Li6PO5F (space group F-43m)
functional: r2SCAN meta-GGA
mean electron mass: 0.65 m_e

In3VO6 (space group R-3)
functional: r2SCAN meta-GGA
energy of formation: -2.01 eV/atom

w-AlN, substitutional Ge impurity at the Al site paired with a substitutional Ge impurity at the Al site
functional: HSE06 hybrid DFT
remark: the host may rearrange around Ge_Al–Ge_Al(-2); shallow levels aren't counted
lowest stable charge: -2 e

SrSnS3 (space group Pnma), substitutional Li impurity at the Sr site, in the growth limit that most favours this defect
functional: r²SCAN with HSE06 band edges
remark: further charges may be stable
formation energy with Fermi level at valence band top (charge +1): 1.15 eV
formation energy with Fermi level at valence band top (charge -1): 1.77 eV

TmBi2O4I (space group P4/mmm), temp. 300 K
functional: r2SCAN meta-GGA
median speed (heat carriers along the worst direction): 1.6 km/s
median lifetime (heat carriers along the worst direction): 38 ps

johachidolite (CaAlB3O7), temp. 300 K
functional: r2SCAN meta-GGA
frequency below which heat is carried in 100 nm grains (50%): 187 cm-1
frequency below which heat is carried in 100 nm grains (90%): 555 cm-1

VIrSi (space group F-43m)
functional: r2SCAN meta-GGA
mean electron mass: 0.42 m_e

Sc2NiSn2 (space group C2/m)
functional: r2SCAN meta-GGA
mean Bader basin volume (Sc): 12.6 Å³
mean Bader basin volume (Ni): 18.8 Å³
mean Bader basin volume (Sn): 29.0 Å³

YbTaO4 (space group P2/c), at 600 K
functional: r2SCAN meta-GGA
median free path (heat carriers): 8.6 nm
median speed (heat carriers): 2.6 km/s
median lifetime (heat carriers): 3.5 ps

Mo2S5 (space group C2/c)
functional: r²SCAN+rVV10
density: 4.59 g/cm³
energy above competing phases: 372 meV/atom
cohesive energy: 4.39 eV/atom
states at Fermi level: 0.46 per eV per atom

Zn2CdGe3As6 (space group C2)
functional: vdW-DF-cx
remark: doubtful: it includes the strain energy of another functional's geometry
energy of mixing from ZnGeAs2 and CdGeAs2 in the P-4m2 structure: 4.663 meV/atom

Ca4P2Te (space group I-42d)
functional: r²SCAN+rVV10 shifted to the HSE06 gap
refractive index at long wavelengths: 2.72
electronic permittivity: 7.40
refractive index at 589 nm: 3.09
birefringence at long wavelengths: 0.017
birefringence at 589 nm: 0.032
onset of direct absorption at 1 per μm: 2.52 eV

Ca2ScAg4Ge3 (space group P-4m2), keeping the Ca2ScPd4Ge3 lattice
functional: r2SCAN meta-GGA
mean distance to the nearest neighbour: 2.624 Å
mean distance from the Ag site to its first shell of neighbours: 2.578 Å

orthorhombic Bi2SiO5 (space group Cmc21), substitutional P impurity at the Si site
functional: HSE06 hybrid DFT
transition level above valence band (+1/-1): 3.88 eV
transition level below conduction band (+1/-1): 0.14 eV

Mn2Co4GaGe (space group R-3m)
functional: PBEsol+DMFT at 600 K with a fixed double counting
magnetic ions' share of the states at the poorer edge of the gap by DMFT, taken as 0 if there is no gap or a wide band sets it: 0.00 %
mean lasting moment of the Mn atoms by DMFT: 3.37 μB

Ge2SSeTe2 (space group P3m1)
functional: r²SCAN+rVV10
lowest optical phonon at the zone centre (negative if imaginary): 21.48 cm⁻¹